r2SCAN+SOC run on Bi3O4F in R-3m, holes finished: thermoelectric power at 900 K and a carrier density of 1e+18 cm⁻³ = 835 μV K⁻¹, thermoelectric power at 900 K and a carrier density of 1e+19 cm⁻³ = 637 μV K⁻¹, thermoelectric power at 900 K and a carrier density of 1e+20 cm⁻³ = 438 μV K⁻¹, thermoelectric power at 900 K and a carrier density of 1e+21 cm⁻³ = 240 μV K⁻¹
r2SCAN+SOC run on orthorhombic YPS in Pnma, orthorhombic, mobile electrons (remark: The undoped crystal's own electrons and holes change the coefficient by 10 μV/K or more up to 10¹⁸ per cm³ at 600 K and up to 10¹⁹ at 900 K, and the second set's often at heavier doping and lower temperature too. Those values hang on the gap, and on giving electrons and holes the same relaxation time. r2SCAN usually makes a gap too narrow. HSE06 gives these bands a gap of 0.89 eV) finished: thermoelectric power at 900 K and a carrier density of 1e+18 cm⁻³ = -263 μV K⁻¹, thermoelectric power at 900 K and a carrier density of 1e+19 cm⁻³ = -298 μV K⁻¹, thermoelectric power at 900 K and a carrier density of 1e+20 cm⁻³ = -193 μV K⁻¹, thermoelectric power at 900 K and a carrier density of 1e+21 cm⁻³ = -70 μV K⁻¹
r2SCAN+SOC run on tetragonal VTa₉O₂₅ in I-4, tetragonal, mobile electrons finished: thermoelectric power at 900 K and a carrier density of 1e+18 cm⁻³ = -683 μV K⁻¹, thermoelectric power at 900 K and a carrier density of 1e+19 cm⁻³ = -485 μV K⁻¹, thermoelectric power at 900 K and a carrier density of 1e+20 cm⁻³ = -286 μV K⁻¹, thermoelectric power at 900 K and a carrier density of 1e+21 cm⁻³ = -92 μV K⁻¹
HSE06+SOC run on monoclinic Pd₂P₂O₇ in C2/c, monoclinic, mobile electrons finished: thermoelectric power at 900 K and a carrier density of 1e+18 cm⁻³ = -768 μV K⁻¹, thermoelectric power at 900 K and a carrier density of 1e+19 cm⁻³ = -570 μV K⁻¹, thermoelectric power at 900 K and a carrier density of 1e+20 cm⁻³ = -373 μV K⁻¹, thermoelectric power at 900 K and a carrier density of 1e+21 cm⁻³ = -183 μV K⁻¹
HSE06 run on monoclinic PdNdKO₃ in C2/m, monoclinic, hole-type charge carriers finished: thermoelectric power at 900 K and a carrier density of 1e+18 cm⁻³ = 814 μV K⁻¹, thermoelectric power at 900 K and a carrier density of 1e+19 cm⁻³ = 616 μV K⁻¹, thermoelectric power at 900 K and a carrier density of 1e+20 cm⁻³ = 418 μV K⁻¹, thermoelectric power at 900 K and a carrier density of 1e+21 cm⁻³ = 220 μV K⁻¹
r2SCAN+SOC run on trigonal AgSbTeO₆ in P-31c, trigonal, mobile electrons (remark: The undoped crystal's own electrons and holes change the coefficient by 10 μV/K or more up to 10¹⁸ per cm³ at 600 K and up to 10¹⁹ at 900 K, and the second set's often at heavier doping and lower temperature too. Those values hang on the gap, and on giving electrons and holes the same relaxation time. r2SCAN usually makes a gap too narrow. HSE06 gives these bands a gap of 1.85 eV) finished: thermoelectric power at 900 K and a carrier density of 1e+18 cm⁻³ = -273 μV K⁻¹, thermoelectric power at 900 K and a carrier density of 1e+19 cm⁻³ = -278 μV K⁻¹, thermoelectric power at 900 K and a carrier density of 1e+20 cm⁻³ = -132 μV K⁻¹
HSE06+SOC run on alpha-NaOH in Cmcm, orthorhombic, mobile electrons finished: thermoelectric power at 900 K and a carrier density of 1e+18 cm⁻³ = -550 μV K⁻¹, thermoelectric power at 900 K and a carrier density of 1e+19 cm⁻³ = -353 μV K⁻¹, thermoelectric power at 900 K and a carrier density of 1e+20 cm⁻³ = -168 μV K⁻¹
HSE06+SOC run on orthorhombic Sr₂GeSe₂S₂ in Ama2, orthorhombic, hole-type charge carriers finished: thermoelectric power at 900 K and a carrier density of 1e+18 cm⁻³ = 746 μV K⁻¹, thermoelectric power at 900 K and a carrier density of 1e+19 cm⁻³ = 548 μV K⁻¹, thermoelectric power at 900 K and a carrier density of 1e+20 cm⁻³ = 351 μV K⁻¹, thermoelectric power at 900 K and a carrier density of 1e+21 cm⁻³ = 161 μV K⁻¹
r2SCAN+SOC run on monoclinic Mo₂CuSbO₈ in C2/c, monoclinic, hole-type charge carriers (remark: The undoped crystal's own electrons and holes change the coefficient by 10 μV/K or more up to 10¹⁹ per cm³ at 600 K and up to 10²⁰ at 900 K, and the second set's often at heavier doping and lower temperature too. Those values, of which some even have their sign reversed, hang on the gap, and on giving electrons and holes the same relaxation time. r2SCAN usually makes a gap too narrow. HSE06 gives these bands a gap of 1.51 eV; The holes are so heavy that they may hop rather than move in bands, which the calculation assumes) finished: thermoelectric power at 900 K and a carrier density of 1e+18 cm⁻³ = -379 μV K⁻¹, thermoelectric power at 900 K and a carrier density of 1e+19 cm⁻³ = -338 μV K⁻¹, thermoelectric power at 900 K and a carrier density of 1e+20 cm⁻³ = 166 μV K⁻¹, thermoelectric power at 900 K and a carrier density of 1e+21 cm⁻³ = 215 μV K⁻¹
r2SCAN+SOC run on KH4F5 in I41/a, holes (remark: The holes are so heavy that they may hop rather than move in bands, which the calculation assumes) finished: thermoelectric power at 900 K and a carrier density of 1e+18 cm⁻³ = 972 μV K⁻¹, thermoelectric power at 900 K and a carrier density of 1e+19 cm⁻³ = 774 μV K⁻¹, thermoelectric power at 900 K and a carrier density of 1e+20 cm⁻³ = 576 μV K⁻¹, thermoelectric power at 900 K and a carrier density of 1e+21 cm⁻³ = 378 μV K⁻¹
HSE06+SOC run on weberite-type TaLa₃O₇, hole-type charge carriers finished: thermoelectric power at 900 K and a carrier density of 1e+18 cm⁻³ = 761 μV K⁻¹, thermoelectric power at 900 K and a carrier density of 1e+19 cm⁻³ = 563 μV K⁻¹, thermoelectric power at 900 K and a carrier density of 1e+20 cm⁻³ = 365 μV K⁻¹, thermoelectric power at 900 K and a carrier density of 1e+21 cm⁻³ = 172 μV K⁻¹
HSE06+SOC run on CeTi2O6 in C2/c, electrons (remark: The electrons are so heavy that they may hop rather than move in bands, which the calculation assumes) finished: thermoelectric power at 900 K and a carrier density of 1e+18 cm⁻³ = -959 μV K⁻¹, thermoelectric power at 900 K and a carrier density of 1e+19 cm⁻³ = -761 μV K⁻¹, thermoelectric power at 900 K and a carrier density of 1e+20 cm⁻³ = -562 μV K⁻¹, thermoelectric power at 900 K and a carrier density of 1e+21 cm⁻³ = -363 μV K⁻¹
HSE06+SOC run on triclinic Y₂BaSi₂O₇F₂ in P-1, triclinic, mobile electrons finished: thermoelectric power at 900 K and a carrier density of 1e+18 cm⁻³ = -617 μV K⁻¹, thermoelectric power at 900 K and a carrier density of 1e+19 cm⁻³ = -420 μV K⁻¹, thermoelectric power at 900 K and a carrier density of 1e+20 cm⁻³ = -234 μV K⁻¹, thermoelectric power at 900 K and a carrier density of 1e+21 cm⁻³ = -104 μV K⁻¹
HSE06+SOC run on monoclinic HgAgSbSe₂ in P2₁/m, monoclinic, hole-type charge carriers finished: thermoelectric power at 900 K and a carrier density of 1e+18 cm⁻³ = -62 μV K⁻¹, thermoelectric power at 900 K and a carrier density of 1e+19 cm⁻³ = 57 μV K⁻¹, thermoelectric power at 900 K and a carrier density of 1e+20 cm⁻³ = 168 μV K⁻¹, thermoelectric power at 900 K and a carrier density of 1e+21 cm⁻³ = 99 μV K⁻¹
HSE06+SOC run on Ba6TeSe2S3 in C2/m, electrons finished: thermoelectric power at 900 K and a carrier density of 1e+18 cm⁻³ = -637 μV K⁻¹, thermoelectric power at 900 K and a carrier density of 1e+19 cm⁻³ = -439 μV K⁻¹, thermoelectric power at 900 K and a carrier density of 1e+20 cm⁻³ = -245 μV K⁻¹, thermoelectric power at 900 K and a carrier density of 1e+21 cm⁻³ = -85 μV K⁻¹
HSE06+SOC run on orthorhombic SrGeSe₂ in Pmc2₁, orthorhombic, hole-type charge carriers finished: thermoelectric power at 900 K and a carrier density of 1e+18 cm⁻³ = 664 μV K⁻¹, thermoelectric power at 900 K and a carrier density of 1e+19 cm⁻³ = 481 μV K⁻¹, thermoelectric power at 900 K and a carrier density of 1e+20 cm⁻³ = 292 μV K⁻¹, thermoelectric power at 900 K and a carrier density of 1e+21 cm⁻³ = 136 μV K⁻¹
HSE06+SOC run on monoclinic BiBaO₃ in C2/m, monoclinic, hole-type charge carriers finished: thermoelectric power at 900 K and a carrier density of 1e+18 cm⁻³ = -52 μV K⁻¹, thermoelectric power at 900 K and a carrier density of 1e+19 cm⁻³ = 359 μV K⁻¹, thermoelectric power at 900 K and a carrier density of 1e+20 cm⁻³ = 324 μV K⁻¹, thermoelectric power at 900 K and a carrier density of 1e+21 cm⁻³ = 129 μV K⁻¹
r2SCAN+U+SOC run on orthorhombic NiBaO₂ in Cmcm, orthorhombic, mobile electrons finished: thermoelectric power at 900 K and a carrier density of 1e+18 cm⁻³ = -826 μV K⁻¹, thermoelectric power at 900 K and a carrier density of 1e+19 cm⁻³ = -628 μV K⁻¹, thermoelectric power at 900 K and a carrier density of 1e+20 cm⁻³ = -430 μV K⁻¹, thermoelectric power at 900 K and a carrier density of 1e+21 cm⁻³ = -236 μV K⁻¹
r2SCAN+SOC run on tetragonal Ga₂ZnS₄ in P-42m, tetragonal, mobile electrons finished: thermoelectric power at 900 K and a carrier density of 1e+18 cm⁻³ = -491 μV K⁻¹, thermoelectric power at 900 K and a carrier density of 1e+19 cm⁻³ = -300 μV K⁻¹, thermoelectric power at 900 K and a carrier density of 1e+20 cm⁻³ = -160 μV K⁻¹
HSE06+SOC run on tetragonal SnZnCuAgTe₄ in I-4, tetragonal, hole-type charge carriers finished: thermoelectric power at 900 K and a carrier density of 1e+18 cm⁻³ = -60 μV K⁻¹, thermoelectric power at 900 K and a carrier density of 1e+19 cm⁻³ = 90 μV K⁻¹, thermoelectric power at 900 K and a carrier density of 1e+20 cm⁻³ = 199 μV K⁻¹, thermoelectric power at 900 K and a carrier density of 1e+21 cm⁻³ = 84 μV K⁻¹
r2SCAN+SOC run on rhombohedral BaMg₂As₂O₈ in R-3, rhombohedral, hole-type charge carriers finished: thermoelectric power at 900 K and a carrier density of 1e+18 cm⁻³ = 829 μV K⁻¹, thermoelectric power at 900 K and a carrier density of 1e+19 cm⁻³ = 631 μV K⁻¹, thermoelectric power at 900 K and a carrier density of 1e+20 cm⁻³ = 433 μV K⁻¹, thermoelectric power at 900 K and a carrier density of 1e+21 cm⁻³ = 237 μV K⁻¹
HSE06+SOC run on hexagonal SrNiO3 in P63/mmc, electrons finished: thermoelectric power at 900 K and a carrier density of 1e+18 cm⁻³ = -824 μV K⁻¹, thermoelectric power at 900 K and a carrier density of 1e+19 cm⁻³ = -626 μV K⁻¹, thermoelectric power at 900 K and a carrier density of 1e+20 cm⁻³ = -428 μV K⁻¹, thermoelectric power at 900 K and a carrier density of 1e+21 cm⁻³ = -233 μV K⁻¹
r2SCAN+SOC run on Sr4PtTi3O12 in P4/m, holes (remark: The undoped crystal's own electrons and holes change the coefficient by 10 μV/K or more up to 10¹⁸ per cm³ at 900 K, and the second set's often at heavier doping and lower temperature too. Those values hang on the gap, and on giving electrons and holes the same relaxation time. r2SCAN usually makes a gap too narrow. HSE06 gives these bands a gap of 2.66 eV) finished: thermoelectric power at 900 K and a carrier density of 1e+18 cm⁻³ = 729 μV K⁻¹, thermoelectric power at 900 K and a carrier density of 1e+19 cm⁻³ = 547 μV K⁻¹, thermoelectric power at 900 K and a carrier density of 1e+20 cm⁻³ = 349 μV K⁻¹, thermoelectric power at 900 K and a carrier density of 1e+21 cm⁻³ = 146 μV K⁻¹
r2SCAN+SOC run on trigonal TmH₃ in P-3c1, trigonal, hole-type charge carriers (remark: The undoped crystal's own electrons and holes change the coefficient by 10 μV/K or more up to 10¹⁹ per cm³ at 300 K, up to 10²⁰ at 600 K and up to 10²⁰ at 900 K, and the second set's often at heavier doping and lower temperature too. Those values hang on the gap, and on giving electrons and holes the same relaxation time. r2SCAN can close a real gap. In the DFT code and without spin-orbit coupling, HSE06 gives these bands a gap of 0.12 eV) finished: thermoelectric power at 900 K and a carrier density of 1e+18 cm⁻³ = 10 μV K⁻¹, thermoelectric power at 900 K and a carrier density of 1e+19 cm⁻³ = 19 μV K⁻¹, thermoelectric power at 900 K and a carrier density of 1e+20 cm⁻³ = 79 μV K⁻¹